Simulation summary

| formula | space group | method | shear modulus G [GPa] | Young's modulus [GPa] | Poisson's ratio (μ) | crystallographic density Dx [g/cm3] | bulk modulus under hydrostatic loading [GPa] | Ranganathan–Ostoja-Starzewski anisotropy index |
|---|---|---|---|---|---|---|---|---|
| Rh₃CuGa₄ | I4/mmm | r2SCAN | 62.7 | 168 | 0.34 | 9.94 | 175 | 0.77 |